Crystal  Symmetry  Theory  Remark  Result
Hg2CdTe3  Cc  Boltzmann equation in r2SCAN+rVV10  without scattering by electrons  κL,max/κL,min at 300 K (r2SCAN, BTE) 1.20; worst-direction phonon thermal conductivity kph at 300 K (Boltzmann transport, r2SCAN) 0.47 W/m-K; r²SCAN+rVV10 κl,avg at T = 300 K 0.50 W/m-K
Na6U2Mo4O21  P-1  r2SCAN  -  average QTAIM charge of Na 0.90 e; average QTAIM charge of U 3.06 e; average QTAIM charge of Mo 2.73 e; average QTAIM charge of O -1.07 e
P63mc CdBr2(0001) [4H polytype] on P63/mmc MoTe2(0001)  -  r2SCAN+rVV10 with HSE06 band edges  -  valence band offset ΔEv (positive if lower in MoTe2) -2.74 eV; conduction band offset ΔEc (positive if lower in MoTe2) -0.0632 eV
Mg2ZnIn  I4/mmm  r2SCAN  -  ε2^inter(0.5 eV) 49; ε2^inter(0.75 eV) 16; ε2^inter(1 eV) 11; ε2^inter(1.25 eV) 15; ε2^inter(1.5 eV) 25; ε2^inter(2 eV) 28